C5H10O3Se2 [P1] was studied in r2SCAN+D4, where its cell volume per atom equals 10.4 Å^3/atom.